Simulation summary

- Pd3 S3 Se2 W1 [Cm]: r2SCAN unit cell volume 345.4 Å³, number of formula units Z 2
- Hf1 O3 Tl2 [P21]: r²SCAN+rVV10 conventional cell volume (12 atoms) 239.3 Å³